Nb3W in Fm-3m | PET-OMAD-S (machine-learned potential) | unit cell volume: 272.1 Å³ | number of atoms in the cell: 16
Ga₂In₂PAs₃ in Cm | GGA-PBEsol | cell volume: 395.7 Å³ | number of formula units Z: 2 | volume per atom: 24.73 Å³
Ni₈BiGd₇O₁₆ in C2/m | HSE | conventional cell volume (Z = 2): 1039 Å³
Y₂SiCrO₈ in I4̄ | r²SCAN | unit cell volume (24 atoms): 272.8 Å³
Cu₄Dy₃Ge₄ in Immm | GGA-PBE | unit cell volume: 390.5 Å³ | number of formula units Z: 2
ZnSrO₂ in Pnma | HSE | volume of the unit cell: 220.8 Å³ | number of atoms in the cell: 16 | volume per atom: 13.80 Å³
Zr₂B in C2/m | SevenNet-l3i5 (machine-learned potential) | cell volume (Z = 4): 206.0 Å³
ordered HgS₀.₅Te₀.₅ in R3m | GGA-PBE | unit-cell volume (hexagonal axes, 12 atoms): 385.6 Å³
PbBeMgGeP₄ in I4̄ | GGA-PBEsol | unit cell volume (16 atoms): 339.2 Å³
SnMg₃Se₄ in P4/mmm | PET-OMat-S (machine-learned potential) | volume of the conventional unit cell (8 atoms): 183.9 Å³
CuAu₉ in P2/m | GGA-PBEsol | cell volume: 165.1 Å³ | number of formula units Z: 1
Sn₂ZnMgP₃Sb in P1 | HSE | cell volume V (8 atoms): 207.0 Å³
RhNaCl₆ in R3̄ | WC | volume of the unit cell (hexagonal axes): 539.1 Å³ | number of atoms in the cell: 24 | volume per atom: 22.46 Å³
KNb(BO3)2 in R-3 | r²SCAN+rVV10 | cell volume (hexagonal axes, Z = 3): 366.3 Å³
Pt₈Co in I4/mmm | GGA-PBEsol | unit cell volume (18 atoms): 263.3 Å³ | volume per atom: 14.63 Å³
ScFeSe₃ in Cmc2₁ | r²SCAN+rVV10 | unit-cell volume: 485.6 Å³ | number of atoms in the cell: 20
Mo₄O₉ in P3m1 | r²SCAN+rVV10 | cell volume V: 204.2 Å³ | number of formula units Z: 1 | volume per atom: 15.71 Å³
SnNiCuPd in Pmn2₁ | GGA-PBE | cell volume V: 117.3 Å³ | number of atoms in the cell: 8
Sr2MoOS3 in P-1 | r²SCAN | volume of the conventional unit cell: 1256 Å³ | number of formula units Z: 8
LiNbO3-type ZnGeO₃ in R3c | GGA-PBEsol | conventional cell volume (hexagonal axes, 30 atoms): 287.5 Å³ | volume per atom: 9.583 Å³
URbO₃ in Pm3̄m | r²SCAN | volume of the conventional unit cell (5 atoms): 81.30 Å³ | volume per atom: 16.26 Å³
Na₃Rb₂CsSb₂ in R3̄m | GGA-PBEsol | unit cell volume (hexagonal axes): 1007 Å³ | number of formula units Z: 3 | volume per atom: 41.95 Å³
Be₃Mg₂STe₄ in R3m | r²SCAN+SOC | volume of the conventional unit cell (hexagonal axes, 30 atoms): 751.6 Å³
rock-salt PbSe in Fm3̄m | optB88-vdW | unit cell volume: 238.6 Å³ | number of formula units Z: 4 | volume per atom: 29.82 Å³